## Cu3Te2 in P21/m
r²SCAN results
Bader volume averaged over Cu sites: 13.0 Å3
Bader volume averaged over Te sites: 30.1 Å3

## CrVS3 in R-3
r²SCAN results
Bader volume averaged over Cr sites: 9.5 Å3
Bader volume averaged over V sites: 9.6 Å3
Bader volume averaged over S sites: 22.0 Å3

## FePd5Cu4 in P4/mmm
r²SCAN results
Bader volume averaged over Fe sites: 10.4 Å3
Bader volume averaged over Pd sites: 15.9 Å3
Bader volume averaged over Cu sites: 11.0 Å3

## Mg3Ag2Zn2Ga4 in P-3m1
r²SCAN results
Bader volume averaged over Mg sites: 6.7 Å3
Bader volume averaged over Ag sites: 24.2 Å3
Bader volume averaged over Zn sites: 21.8 Å3
Bader volume averaged over Ga sites: 22.5 Å3